Simulation summary

| crystal | symmetry | functional | result | expt. |
|---|---|---|---|---|
| CaCdCl6Rb2 | Fm-3m | r2SCAN+rVV10 | field gradient Vzz (Rb) 0.00 ×10²¹ V/m²; field gradient Vzz (Ca) 0.00 ×10²¹ V/m²; field gradient Vzz (Cd) 0.00 ×10²¹ V/m²; field gradient Vzz (Cl) 7.01 ×10²¹ V/m²; field gradient's asymmetry (Cl) 0.00; quadrupole coupling size (Cl) 13.9 MHz | - |
| BaCu2SnSe3S | P1 | DFT-HSE06 | computed least direct gap 1.75 eV; computed band gap with spin-orbit coupling 1.73 eV; computed least direct gap with spin-orbit coupling 1.73 eV | BaCu2SnSe3S (P31): band gap = 1.55 eV |